Calculated properties

1. PdSBr (space group C2/m): MS2 theoretical minimum direct energy gap 1.264 eV
2. C10H6Se2 (space group P-1), +1% biaxial strain in the (001) plane: rVV10 theoretical minimum direct energy gap 2.209 eV
3. LiLaO2 (space group P4/nmm): mBEEF theoretical minimum direct energy gap 2.225 eV
4. In3Al2As5 (space group R3m), at 4 GPa: HSE06 theoretical minimum direct energy gap 1.334 eV
5. Cs2ZnI4 (space group P2_1/m): RS-DDH theoretical minimum direct energy gap 5.164 eV
6. InGa6As5Sb2 (space group Imm2), -1% biaxial strain in the (001) plane: HSE06 theoretical minimum direct energy gap 0.557 eV
7. CaZnHg4Se4Te2 (space group Cm), at 4 GPa: optB88-vdW theoretical minimum direct energy gap 0.260 eV
8. Ga3NAs2 (space group I-4m2), +1.5% biaxial strain in the (001) plane, other dimensions held: r2SCAN0 theoretical minimum direct energy gap 1.069 eV